Task: estimate the DFT-r2SCAN result for NdPtSn (Pnma, no. 62).
Answer: Sn-site Vzz 9.42 ×10²¹ V/m² and electric field gradient asymmetry η at the tin nucleus 0.11

Task: estimate the DFT-r2SCAN result for BaMgBe2(BO3)2F2 (P-3c1).
Answer: calculated band gap 7.18 eV

Q: What does r²SCAN+rVV10 give for K4SnTe2Se2 (Pnma)?
A: The average electron effective mass is 0.51 mₑ.

Q: What does DFT-r2SCAN give for Mg2ZnSeS2 (Cmc21) (at 600 K)?
A: The lattice thermal conductivity along the a axis within a single 100 nm grain is 2.7 W/m-K, the lattice thermal conductivity along the b axis within a single 100 nm grain is 3.0 W/m-K and the single-grain lattice thermal conductivity κl (c axis, 100 nm grain) is 4.0 W/m-K.